First-principles data

| crystal | symmetry | system | method | remark | result | observed |
|---|---|---|---|---|---|---|
| ordered Hg0.25Cd0.75Te | P-4m2, #115 | La_Hg | r2SCAN+rVV10 with HSE06 band edges | - | (+/0) defect level below the bottom of the conduction band 0.01 eV | - |
| SnGeS3 | P21/c, #14 | V_Sn | DFT-HSE06 | further charges may be stable | (2+/0) defect level below the bottom of the conduction band 1.87 eV; (0/2−) defect level below the bottom of the conduction band 1.71 eV | - |
| 2H-WS2 | - | As_i | DFT-HSE06 | - | (2+/+) defect level below the bottom of the conduction band 1.34 eV; (+/−) defect level below the bottom of the conduction band 1.04 eV | - |
| ZB InP | - | Na_i | DFT-HSE06 | - | (+/0) defect level below the bottom of the conduction band 0.00 eV | - |
| wurtsalt ZnZrN2 | - | Co_Zr | r2SCAN with HSE06 band edges | - | (3+/2+) defect level below the bottom of the conduction band 2.99 eV; (2+/+) defect level above the top of the valence band 0.27 eV; (2+/+) defect level below the bottom of the conduction band 2.94 eV; (+/0) defect level above the top of the valence band 0.53 eV; (+/0) defect level below the bottom of the conduction band 2.67 eV | - |
| ordered In0.2Al0.8Sb | Imm2, #44 | Sb_In | DD-RSH-CAM | - | (2+/+) defect level below the bottom of the conduction band 1.19 eV; (+/0) defect level below the bottom of the conduction band 0.80 eV | - |
| BaMgBiF | P4/nmm | F on Bi's site | r2SCAN+rVV10 with HSE06 band edges | further charges may be stable | (2+/+) defect level below the bottom of the conduction band 1.16 eV; (+/0) defect level above the top of the valence band 0.74 eV; (+/0) defect level below the bottom of the conduction band 0.76 eV | - |
| 3R-WSe2 | R3m | interstitial W | DD-RSH-CAM | further charges may be stable | (3+/2+) defect level below the bottom of the conduction band 1.44 eV; (2+/+) defect level above the top of the valence band 0.53 eV; (2+/+) defect level below the bottom of the conduction band 1.01 eV; (+/0) defect level above the top of the valence band 1.08 eV; (+/0) defect level below the bottom of the conduction band 0.47 eV | - |
| ordered Zr0.5Ti0.5O2 | P2/c, #13 | Fe_Zr | r2SCAN with HSE06 band edges | further charges may be stable | (4+/3+) defect level below the bottom of the conduction band 4.06 eV; (3+/+) defect level above the top of the valence band 1.10 eV; (3+/+) defect level below the bottom of the conduction band 3.65 eV; (+/0) defect level above the top of the valence band 1.20 eV; (+/0) defect level below the bottom of the conduction band 3.55 eV | - |
| ZnInGaO4 | R3m, #160 | Mn_Zn | r2SCAN with HSE06 band edges | - | (3+/2+) defect level below the bottom of the conduction band 2.15 eV; (2+/+) defect level above the top of the valence band 1.24 eV; (2+/+) defect level below the bottom of the conduction band 1.77 eV; (+/0) defect level above the top of the valence band 2.54 eV; (+/0) defect level below the bottom of the conduction band 0.47 eV | - |
| UO3 | Pm-3m, #221 | Cu_i | r2SCAN with HSE06 band edges | further charges may be stable; The perfect crystal gains by a distortion that a defect or a carrier set off in another calculation, so it is probably unstable at 0 K, and these numbers are for the undistorted form | (3+/2+) defect level below the bottom of the conduction band 2.22 eV; (2+/+) defect level above the top of the valence band 2.02 eV; (2+/+) defect level below the bottom of the conduction band 1.22 eV; (+/0) defect level above the top of the valence band 2.31 eV; (+/0) defect level below the bottom of the conduction band 0.93 eV | - |
| Rb2Mg5As4 | Cmcm, #63 | vanadium dopant on a Mg site, 8f lattice site located at 0, 0.36, 0.61 | DD-RSH-CAM | - | (+/0) defect level below the bottom of the conduction band 1.85 eV | - |
| 4H-SiC | P63mc, #186 | P_C, 2a position with (x, y, z) = (0, 0, 0.19) | r2SCAN with HSE06 band edges | further charges may be stable | (+/0) defect level below the bottom of the conduction band 0.05 eV | SiC (4H, P63mc): defect level below the conduction band 53 meV, or 0.053 eV (for P, donor, dopant activation energy, ion-implanted) |
| cubic antiperovskite Ca3BiN | - | C_N | r2SCAN with HSE06 band edges | - | (+/0) defect level below the bottom of the conduction band 1.03 eV; (0/−) defect level above the top of the valence band 0.56 eV; (0/−) defect level below the bottom of the conduction band 0.49 eV | - |